Simulation summary

| Compound | Space group | Method | Result |
|---|---|---|---|
| Gd4SiCl6 | Pbam, #55 | r²SCAN+rVV10 | n(Cl 3p) per atom summed over filled states 5.4; normalized first moment of the occupied Cl 3p projected density of states about EF -5.69 eV |
| BaRh2Sn2 | Fddd, #70 | DFT (r2SCAN) | n(Ba 5p) per atom summed over filled states 6.0; normalized first moment of the occupied Ba 5p projected density of states about EF -13.82 eV; n(Rh 4d) per atom summed over filled states 8.6; normalized first moment of the occupied Rh 4d projected density of states about EF -2.44 eV; n(Sn 5s) per atom summed over filled states 1.5; normalized first moment of the occupied Sn 5s projected density of states about EF -7.79 eV |
| (N2H6)Br2·2H2O | P2_1/c, #14 | r²SCAN+rVV10 | n(Br 4p) per atom summed over filled states 5.7; band center ε_4p − E_VBM of occupied Br states -0.53 eV |
| LaFeSi2 | Pnma, #62 | DFT (r2SCAN) | n(La 5d) per atom summed over filled states 2.4; normalized first moment of the occupied La 5d projected density of states about EF -2.63 eV; n(La 4f) per atom summed over filled states 0.2; normalized first moment of the occupied La 4f projected density of states about EF -1.79 eV; n(Fe 3d) per atom summed over filled states 6.8; normalized first moment of the occupied Fe 3d projected density of states about EF -2.37 eV |